Crystal  Symmetry  Theory  Cell volume V (hexagonal axes) [Å³]  Number of atoms in the cell
Ge3As2Te6  R-3m  r2SCAN+rVV10  894.3  33